When CsTiPSe5 (P-1, no. 2) is calculated with r2SCAN+rVV10, the unit cell volume is 466.2 Å³ and the number of formula units Z is 2.
We ran HSE12+SOC on TiNbCAs (P6_3mc, no. 186) and found that its cell volume (8 atoms) is 107.6 Å³ and its volume per atom is 13.45 Å³.
We ran PET-MAD-S 1.6 (machine-learned potential) on Po4S5O3 (P-43m, no. 215) and found that its unit cell volume is 244.9 Å³ and its number of formula units Z is 1.
When HoCCl6 (P-1) is calculated with r2SCAN+rVV10, the cell volume (32 atoms) is 865.0 Å³.
We ran DFT (r2SCAN) on W4NbMoC6 (tungsten niobium molybdenum carbide) (Cm, no. 8) and found that its unit cell volume is 254.9 Å³ and its number of formula units Z is 2.
When Mn2FeIn intermetallic (P4/mmm, no. 123) is calculated with MACE-MPA-0 (machine-learned potential) (remark: doubtful: it relaxed to a cell whose proportions differ from the given one's by over 8%), the volume of the unit cell (Z = 1) is 59.06 Å³.
We ran PET-OMat-S (machine-learned potential) on YGe2 (yttrium germanide) (I4_1/amd, no. 141) and found that its volume of the unit cell (12 atoms) is 264.1 Å³.
When Zn3SeS2 (Imm2, no. 44) is calculated with DFT (r2SCAN), the volume of the conventional unit cell is 246.7 Å³ and the number of atoms in the cell is 12.
When Bi4Si3O12 (I-43d) is calculated with DFT (PBE), the volume of the unit cell is 1134 Å³, the number of formula units Z is 4 and the volume per atom is 14.92 Å³.
We ran DFT (r2SCAN) on InAsO4 (C222_1, no. 20) (remark: doubtful: two programs disagree under PBEsol) and found that its cell volume (24 atoms) is 351.1 Å³.
When Sn2SiGeS4Se4 (C2, no. 5) is calculated with DFT (PBEsol), the conventional cell volume is 639.9 Å³, the number of atoms in the cell is 24 and the volume per atom is 26.66 Å³.
We ran r2SCAN+rVV10 on BaV2O6 (Ccce) and found that its cell volume (Z = 4) is 524.2 Å³ and its volume per atom is 14.56 Å³.